Within DFT (r2SCAN), AgPt$_8$Y$_3$ (space group R3m) (remark: metallic, and in good metals electrons carry most of the heat) is found to have a ratio of bulk to shear moduli (K/G) of 2.47, a longitudinal acoustic velocity of 4.28 km/s, a v$_t$ of 2.19 km/s, an average sound speed v$_{avg}$ of 2.46 km/s, a characteristic Debye temperature Θ of 278 K and a κ$_{min}$ of 0.69 W/m-K.
CaRhGe2 (space group Cmcm) was studied in DFT (r2SCAN), where its absorption cross section per unit volume of a small sphere in water from 400 to 700 nm equals 25 μm²/μm³ and its absorption cross section per unit volume of a small sphere in water from 700 to 1350 nm equals 7.2 μm²/μm³.
CuO$_{24}$P$_6$V$_3$ (space group R3) was studied in hybrid DFT (HSE06), where its electronic contribution to the dielectric constant equals 4.80, its n equals 2.19, its linear birefringence equals 0.055, its normal-incidence reflectance below the band gap equals 0.139 and its electronic dipole polarizability equals 56.2 Å³ per formula unit.
Within r2SCAN+U, CrCuO$_8$P$_2$ (space group P2$_1$/m) is found to have an electric field gradient V$_{zz}$ at Cu of 18.5 ×10²¹ V/m², an asymmetry parameter of the electric field gradient at Cu of 0.41, a magnitude of the Cu quadrupole coupling constant of 98.6 MHz, a maximum copper nuclear quadrupole resonance (NQR) frequency of 50.6 MHz, an electric field gradient V$_{zz}$ at Cr of -10.3 ×10²¹ V/m² and an asymmetry parameter of the electric field gradient at Cr of 0.96.
Within DFT (r2SCAN), a 8H-CSi(0001) slab (space group P6$_3$mc) (remark: may be polar) is found to have a surface energy γ of 4.27 J/m². Experimentally, CSi (phase not stated) has a mean surface energy of 2.8 J/m² (ceramic).
A sulfur-site vacancy (V$_{\mathrm{S}}$) in S$_5$Sr$_2$TiZn (space group Cmc2$_1$) (Wyck. 4a, frac. coords. 0 0.28 0.04) was studied in r2SCAN with HSE06 band edges (remark: further charges may be stable; By its imaginary polar vibration the perfect crystal would distort at 0 K, and these numbers are for the undistorted form), where its (+2/+1) double donor level above the valence band equals 0.91 eV and its (+2/+1) double donor level below the conduction band equals 0.36 eV.
Within r2SCAN+U shifted to the HSE06 gap, CoHgNpO$_6$ (space group P$\bar{3}$1c) is found to have a calculated optical absorption onset relative to E$_g$ of 0.05 eV, a photon energy hν at the 10 per micron onset of direct absorption of 3.20 eV, a direct contribution to the absorption coefficient at 589 nm of 1.6 per μm and a limiting efficiency of a 0.5-micrometre-thick solar cell based on the direct absorption spectrum of 20.2 %.
an AuC$_2$Rb(110) slab (space group P4/mmm) (film thickness 6.3 Å) was studied in SCAN, where its surface IP equals 5.01 eV.
Within DFT (r2SCAN), C$_4$O$_2$Zr$_9$ (space group C2/m) is found to have a shear elastic modulus of 73 GPa and an elastic modulus (E) of 189 GPa.
Within r2SCAN+rVV10, Na2SmTbSe4 (space group P2/m) is found to have an average partial charge on sodium by Bader partitioning of 0.86 e, an average partial charge on samarium by Bader partitioning of 1.87 e, an average partial charge on terbium by Bader partitioning of 1.89 e and an average partial charge on selenium by Bader partitioning of -1.37 e.
Holes in SSeSn$_3$Te (space group P2$_1$/m) was studied in HSE06 + spin-orbit coupling, where its S at carrier concentration 1e+18 cm⁻³ and T = 300 K equals 445 μV/K, its S at carrier concentration 1e+19 cm⁻³ and T = 300 K equals 255 μV/K, its S at carrier concentration 1e+20 cm⁻³ and T = 300 K equals 104 μV/K and its S at carrier concentration 1e+21 cm⁻³ and T = 300 K equals 32 μV/K.
Conduction-band electrons in C$_{18}$H$_{26}$K$_2$N$_2$O$_4$S$_4$ (space group P$\bar{1}$) was studied in HSE06 + spin-orbit coupling, where its S at carrier concentration 1e+18 cm⁻³ and T = 300 K equals -689 μV/K, its S at carrier concentration 1e+19 cm⁻³ and T = 300 K equals -490 μV/K, its S at carrier concentration 1e+20 cm⁻³ and T = 300 K equals -291 μV/K and its S at carrier concentration 1e+21 cm⁻³ and T = 300 K equals -84 μV/K.
Holes in AlGa$_2$Sb$_3$ (space group I$\bar{4}$m2) was studied in HSE06 + spin-orbit coupling, where its maximum power factor divided by relaxation time at 300 K equals 4.6 ×10¹⁰ W/(m K² s), its maximum power factor divided by relaxation time at 600 K equals 16 ×10¹⁰ W/(m K² s) and its maximum power factor divided by relaxation time at 900 K equals 32 ×10¹⁰ W/(m K² s).
RuIrTe4 (space group P2/m) was studied in DFT (r2SCAN) (remark: metallic, and in good metals electrons carry most of the heat), where its ratio of bulk to shear moduli (K/G) equals 2.03, its longitudinal acoustic velocity equals 4.49 km/s, its v$_t$ equals 2.45 km/s, its average sound speed v$_{avg}$ equals 2.73 km/s, its characteristic Debye temperature Θ equals 282 K and its κ$_{min}$ equals 0.63 W/m-K.
HfMgN$_2$ (space group Pnma) was studied in DFT (r2SCAN), where its ratio of bulk to shear moduli (K/G) equals 2.04, its longitudinal acoustic velocity equals 6.11 km/s, its v$_t$ equals 3.33 km/s, its average sound speed v$_{avg}$ equals 3.71 km/s, its characteristic Debye temperature Θ equals 470 K and its κ$_{min}$ equals 1.3 W/m-K.
Conduction-band electrons in ordered CuGaTe$_{1.5}$S$_{0.5}$ (space group C2) was studied in r2SCAN + spin-orbit coupling (remark: The undoped crystal's own electrons and holes change the coefficient by 10 μV/K or more up to 10¹⁸ per cm³ at 900 K, and the second set's often at heavier doping and lower temperature too. Those values hang on the gap, and on giving electrons and holes the same relaxation time. r2SCAN usually makes a gap too narrow. HSE06 gives these bands a gap of 1.36 eV), where its S at carrier concentration 1e+18 cm⁻³ and T = 300 K equals -241 μV/K, its S at carrier concentration 1e+19 cm⁻³ and T = 300 K equals -130 μV/K and its S at carrier concentration 1e+20 cm⁻³ and T = 300 K equals -69 μV/K.
Within PET-MAD-S 1.6 (machine-learned potential), BaGePd$_3$ (space group I4mm) is found to have an E$_f$ of -0.64 eV per atom.
an AlBa$_2$S$_4$(001) slab (space group P$\bar{1}$) (terminated by Ba over S, from the bulk band edges) was studied in hybrid DFT (HSE06), where its surface IP equals 4.24 eV.
NbVW$_2$ (space group Immm) was studied in DFT (r2SCAN), where its width of the hyperbolic frequency range equals 0.00 eV and its average interband contribution to Im(ε) in the 800–2500 nm range equals 33.
Within DFT (r2SCAN), RbK2OF (space group P21/m) is found to have an E$_f$ of -1.79 eV per atom.
CuPd$_2$Si$_4$ (space group R$\bar{3}$m) was studied in DFT (r2SCAN), where its shear elastic modulus equals 37.3 GPa, its elastic modulus (E) equals 103 GPa, its Poisson ratio equals 0.38, its density equals 6.08 g/cm^3, its bulk modulus equals 141 GPa and its universal anisotropy index (5G_V/G$_R$ + K$_V$/K$_R$ − 6) equals 1.5.
Within r2SCAN+rVV10, Ba2CdUS5 (space group Cmc21) is found to have an energy above hull (E$_{hull}$) of 2 meV/atom, a cohesive energy per atom of 4.93 eV per atom, a density of 5.43 g/cm^3 and a formation energy per atom including spin-orbit coupling of -1.916 eV per atom.
ScPd2Pb (space group Fm-3m) was studied in DFT (r2SCAN), where its reflectivity at 450 nm equals 37 %, its reflectivity at 550 nm equals 39 %, its reflectivity at 633 nm equals 54 % and its reflectivity at 650 nm equals 58 %.
Within r2SCAN with HSE06 band edges, a holmium dopant on a gallium site (Ho$_{\mathrm{Ga}}$) in ordered Ga$_{0.75}$Al$_{0.25}$N (space group P$\bar{4}$3m) is found to have a zero-phonon line energy E$_{ZPL}$ for capture of an electron by the defect with charge +1 of 3.47 eV, a Franck–Condon shift for electron capture at charge +1 of 0.52 eV, an average vibrational quantum for electron capture by a centre of charge +1 of 59 meV, a Huang–Rhys factor S (lower bound, electron capture, q = +1) of 8.7, a classical CC-diagram barrier to nonradiative electron trapping by a defect of charge +1 of 4.23 eV and an emission maximum assuming radiative electron capture by a center of charge +1 of 2.95 eV.